First-principles data

According to vdW-DF-cx, Cs₄Ge(P₂Se₆)₂ in Pca2₁ has a cell volume V (84 atoms) of 2607 Å³.
According to r2SCAN-L, Ba₂P in Fm-3m has a cell volume V of 448.0 Å³ and a number of atoms in the cell of 12.
At the r2SCAN+U+rVV10 level, Ni₂MnIn₃Cl₉ in Cmmm shows a cell volume V of 689.4 Å³ and a number of formula units Z of 2.
At the PET-OMat-S (machine-learned potential) level, Ni₂Ga₂Sn in P-3m1 shows a cell volume V of 78.74 Å³ and a number of atoms in the cell of 5.
According to TM, V₃Al in P4/mmm has a cell volume V of 54.96 Å³, a number of atoms in the cell of 4 and a volume per atom of 13.74 Å³.
At the DFT-PBEsol level, Fe₈Li₃ZnGe₄ in I4/mmm shows a cell volume V of 382.5 Å³ and a number of atoms in the cell of 32.
According to DFT (r2SCAN), GaCrSe₃ in Pnma has a cell volume V (Z = 4) of 482.6 Å³.
According to DFT (r2SCAN), ScFeCo in Imma has a cell volume V (Z = 4) of 171.2 Å³.
At the r2SCANh level, RbAg₂AsS₄ in I222 shows a cell volume V (Z = 2) of 403.4 Å³.
At the DFT-PBEsol level, Ba₃SnNb₂O₉ in P-3m1 shows a cell volume V (15 atoms) of 227.9 Å³.
At the RPBE level, ZnSiCS in P3m1 shows a cell volume V (4 atoms) of 58.93 Å³.
At the DFT (r2SCAN) level, Li₃AlB₂C₂ in P3m1 shows a cell volume V of 76.72 Å³ and a number of atoms in the cell of 8.
At the PET-OMAD-S (machine-learned potential) level, alpha′-Ag₃In shows a cell volume V of 71.02 Å³ and a number of atoms in the cell of 4.
According to EAM (force field), AgCu₈ in P-31m has a cell volume V of 113.1 Å³ and a number of atoms in the cell of 9.
At the DFT-PBEsol level, HfPbSi2O8 in I-4m2 shows a cell volume V (24 atoms) of 268.7 Å³ and a volume per atom of 11.20 Å³.
According to PET-OMat-S (machine-learned potential), Ru₂Mo₂Si₃Ge in P4mm has a cell volume V (8 atoms) of 109.6 Å³ and a volume per atom of 13.69 Å³.
According to r2SCAN-L, SrAlBr₆ in Fm-3m has a cell volume V of 1313 Å³, a number of formula units Z of 4 and a volume per atom of 41.02 Å³.
According to r2SCAN+rVV10, Cs₅Sb₂Br₂ in Cmce has a cell volume V (36 atoms) of 1686 Å³.
At the rev-vdW-DF2 level, ArHgXe34 in P-6m2 shows a cell volume V (Z = 1) of 2134 Å³.
According to DFT (r2SCAN), BaAuSnBi in Cmcm has a cell volume V of 499.4 Å³ and a number of atoms in the cell of 16.
At the DFT (r2SCAN) level, TaV₂PtN in P4/mmm shows a cell volume V (Z = 1) of 66.20 Å³.
At the DFT-PBEsol level, Zr₆InGa in Pm-3 shows a cell volume V (8 atoms) of 166.9 Å³ and a volume per atom of 20.86 Å³.
According to DFT (r2SCAN), Zr₂RuC in P6₃/mmc has a cell volume V (Z = 2) of 124.9 Å³.
At the DFT (r2SCAN) level, Mg₄Se₃S in P-43m shows a cell volume V (8 atoms) of 202.8 Å³.
At the DFT-PBE level, HfNi4B4 in P42/nmc shows a cell volume V of 171.2 Å³ and a number of atoms in the cell of 18.
According to r2SCAN+rVV10, hexagonal antiperovskite Ba₃SbN has a cell volume V of 325.3 Å³ and a number of atoms in the cell of 10.
According to MACE-MPA-0+D3(BJ) (machine-learned potential), LN-type ZnTiO₃ has a cell volume V (hexagonal axes, 30 atoms) of 313.0 Å³.
At the r2SCAN+D3(BJ) level, HfMoGa in P4/nmm shows a cell volume V (Z = 2) of 102.9 Å³.
According to PET-MAD-S 1.6+D3(BJ) (machine-learned potential), Al3GaP2As2 in Fmm2 has a cell volume V (32 atoms) of 682.7 Å³.
At the DFT (r2SCAN) level, PbGe₅O₁₂ in P-31m shows a cell volume V of 178.7 Å³, a number of formula units Z of 1 and a volume per atom of 9.930 Å³.
At the DFT-PBEsol level, Cd₂HgS₃ in Cmc2₁ shows a cell volume V of 598.0 Å³ and a number of atoms in the cell of 24.
According to r2SCAN+rVV10, YZrAsS5 in P21 has a cell volume V of 1302 Å³, a number of formula units Z of 8 and a volume per atom of 20.34 Å³.